Formula & Space group & Case & Method & Result \\
\hline
Ni$_5$Ge$_2$ & Cccm, orthorhombic & - & r2SCAN & formation energy -0.21 eV per atom \\
YGe & F$\bar{4}$3m, cubic & - & r2SCAN & density 3.880 g/cm³; mean distance to the nearest neighbour 2.821 Å; lattice constant a 6.515 Å; shortest distance from Y to another atom 2.821 Å \\
BaCa$_2$Ga$_4$ & Immm, orthorhombic & - & r2SCAN & absorption of a small sphere in water (400 to 700 nm) 19 μm²/μm³; absorption of a small sphere in water (700 to 1350 nm) 7.1 μm²/μm³ \\
Sr2InTaO6 & C2/m & (001) surface, ending in half a plane of O over In and, on the other side, ending in half a plane of O over Sr & r2SCAN & mean surface energy 1.77 J/m²; mean tensile surface stress averaged over directions 0.1 N/m \\